Computed values

With HSE06 + SOC, we obtain for B2 BaTe a Seebeck coefficient at zero doping and T = 900 K of 43 uV/K.

With HSE06 + SOC, we obtain for Cs₂In₃ (I4/mmm) a Seebeck coefficient along a at zero doping and T = 300 K of -261 uV/K, a Seebeck coefficient along a at zero doping and T = 600 K of -152 uV/K, a Seebeck coefficient along a at zero doping and T = 900 K of -111 uV/K, an intrinsic Seebeck coefficient along the c axis at room temperature of 82 uV/K, an intrinsic Seebeck coefficient along the c axis at 600 K of -175 uV/K and an intrinsic Seebeck coefficient along the c axis at 900 K of -220 uV/K.

Calculations on HgBeTe₂ (Cm) with r2SCAN + SOC (remark: The undoped crystal's own electrons and holes change the coefficient by 10 μV/K or more up to 10¹⁸ per cm³ at 900 K, and the second set's often at heavier doping and lower temperature too. Those values hang on the gap, and on giving electrons and holes the same relaxation time. r2SCAN usually makes a gap too narrow. HSE06 gives these bands a gap of 1.37 eV) yield a S (undoped, highest-σ direction, 600 K) of 341 uV/K, a S (undoped, highest-σ direction, 900 K) of 188 uV/K, a thermoelectric power of the undoped crystal along its second-best conducting axis at 600 K of -574 uV/K, a thermoelectric power of the undoped crystal along its second-best conducting axis at 900 K of -444 uV/K, an intrinsic thermopower along the third most conductive direction at 600 K of 135 uV/K and an intrinsic thermopower along the third most conductive direction at 900 K of 136 uV/K.

With r2SCAN + SOC, we obtain for BaSr₂Te₃ (P3̄m1) a Seebeck coefficient along a at zero doping and T = 900 K of -313 uV/K.

Calculations on Cu₂InAlSe₂S₂ (P1) with HSE06 + SOC yield a Seebeck coefficient at zero doping and T = 900 K of -642 uV/K.

With r2SCAN + SOC, we obtain for 3R-CaGe₂ (R3̄m) (remark: The undoped crystal's own electrons and holes change the coefficient by 10 μV/K or more up to 10²⁰ per cm³ at 300 K, up to 10²⁰ at 600 K and up to 10²⁰ at 900 K, and the second set's often at heavier doping and lower temperature too. Those values, of which some even have their sign reversed, hang on the overlap, and on giving electrons and holes the same relaxation time. r2SCAN can close a real gap) a Seebeck coefficient along a at zero doping and T = 300 K of -33 uV/K, a Seebeck coefficient along a at zero doping and T = 600 K of -58 uV/K, a Seebeck coefficient along a at zero doping and T = 900 K of -77 uV/K, an intrinsic Seebeck coefficient along the c axis at room temperature of -16 uV/K, an intrinsic Seebeck coefficient along the c axis at 600 K of -24 uV/K and an intrinsic Seebeck coefficient along the c axis at 900 K of -24 uV/K.

With HSE06 + SOC, we obtain for CuInZrSe₂S (Cmcm) a Seebeck coefficient at zero doping and T = 600 K of 140 uV/K and a Seebeck coefficient at zero doping and T = 900 K of 82 uV/K.

Calculations on Cu₂ZrTe₃ (C2/m) with r2SCAN + SOC (remark: The undoped crystal's own electrons and holes change the coefficient by 10 μV/K or more up to 10¹⁹ per cm³ at 300 K, up to 10²⁰ at 600 K and up to 10²⁰ at 900 K, and the second set's often at heavier doping and lower temperature too. Those values, of which some even have their sign reversed, hang on the overlap, and on giving electrons and holes the same relaxation time. r2SCAN can close a real gap. HSE06 gives these bands a gap of 0.19 eV) yield a Seebeck coefficient at zero doping and T = 300 K of -5 uV/K, a Seebeck coefficient at zero doping and T = 600 K of -8 uV/K and a Seebeck coefficient at zero doping and T = 900 K of -11 uV/K.

Calculations on NdRh₃C (Pm3̄m) with r2SCAN + SOC (remark: The undoped crystal's own electrons and holes change the coefficient by 10 μV/K or more up to 10²¹ per cm³ at 300 K, up to 10²¹ at 600 K and up to 10²¹ at 900 K, and the second set's often at heavier doping and lower temperature too. Those values, of which some even have their sign reversed, hang on the overlap, and on giving electrons and holes the same relaxation time. r2SCAN can close a real gap. In the DFT code and without spin-orbit coupling, HSE06 gives these bands no gap) yield a Seebeck coefficient at zero doping and T = 300 K of -7 uV/K, a Seebeck coefficient at zero doping and T = 600 K of -12 uV/K and a Seebeck coefficient at zero doping and T = 900 K of -13 uV/K.

Calculations on Zn₃In₂Te₆ (R3) with HSE06 + SOC yield a Seebeck coefficient at zero doping and T = 900 K of -348 uV/K.

With r2SCAN + SOC, we obtain for Ba₆Hf₅S₁₆ (I4/mmm) (remark: The undoped crystal's own electrons and holes change the coefficient by 10 μV/K or more up to 10¹⁹ per cm³ at 900 K, and the second set's often at heavier doping and lower temperature too. Those values, of which some even have their sign reversed, hang on the gap, and on giving electrons and holes the same relaxation time. r2SCAN usually makes a gap too narrow. HSE06 gives these bands a gap of 1.32 eV) a Seebeck coefficient along a at zero doping and T = 600 K of -514 uV/K and a Seebeck coefficient along a at zero doping and T = 900 K of -344 uV/K.

Calculations on BiAs₂S₄ (P1) with r2SCAN + SOC (remark: The undoped crystal's own electrons and holes change the coefficient by 10 μV/K or more up to 10¹⁸ per cm³ at 900 K, and the second set's often at heavier doping and lower temperature too. Those values hang on the gap, and on giving electrons and holes the same relaxation time. r2SCAN usually makes a gap too narrow. HSE06 gives these bands a gap of 1.36 eV) yield a Seebeck coefficient at zero doping and T = 600 K of -218 uV/K and a Seebeck coefficient at zero doping and T = 900 K of -186 uV/K.

Calculations on InSiTe₃ (P3̄1m) with r2SCAN + SOC (remark: The undoped crystal's own electrons and holes change the coefficient by 10 μV/K or more up to 10¹⁸ per cm³ at 600 K and up to 10¹⁹ at 900 K, and the second set's often at heavier doping and lower temperature too. Those values, of which some even have their sign reversed, hang on the gap, and on giving electrons and holes the same relaxation time. r2SCAN usually makes a gap too narrow. HSE06 gives these bands a gap of 0.81 eV) yield a Seebeck coefficient at zero doping and T = 300 K of 30 uV/K, a Seebeck coefficient at zero doping and T = 600 K of -99 uV/K and a Seebeck coefficient at zero doping and T = 900 K of -134 uV/K.

Calculations on TaRuP (Pnma) with r2SCAN + SOC (remark: The undoped crystal's own electrons and holes change the coefficient by 10 μV/K or more up to 10²¹ per cm³ at 300 K, up to 10²¹ at 600 K and up to 10²¹ at 900 K, and the second set's often at heavier doping and lower temperature too. Those values, of which some even have their sign reversed, hang on the overlap, and on giving electrons and holes the same relaxation time. r2SCAN can close a real gap. HSE06 gives these bands no gap) yield a Seebeck coefficient along a at zero doping and T = 300 K of -13 uV/K, a Seebeck coefficient along a at zero doping and T = 600 K of -24 uV/K, a Seebeck coefficient along a at zero doping and T = 900 K of -28 uV/K, an intrinsic b-axis thermopower at room temperature of 4 uV/K, an intrinsic b-axis thermopower at 600 K of 5 uV/K and an intrinsic b-axis thermopower at 900 K of 2 uV/K.

With r2SCAN + SOC, we obtain for chalcopyrite BeGeAs₂ (remark: The undoped crystal's own electrons and holes change the coefficient by 10 μV/K or more up to 10¹⁸ per cm³ at 900 K, and the second set's often at heavier doping and lower temperature too. Those values hang on the gap, and on giving electrons and holes the same relaxation time. r2SCAN usually makes a gap too narrow. HSE06 gives these bands a gap of 1.19 eV) a Seebeck coefficient at zero doping and T = 600 K of 52 uV/K and a Seebeck coefficient at zero doping and T = 900 K of 50 uV/K.

Calculations on ordered CaTe₀.₈S₀.₂ (Immm) with r2SCAN + SOC yield an intrinsic b-axis thermopower at 900 K of -360 uV/K and an intrinsic Seebeck coefficient along the c axis at 900 K of -395 uV/K.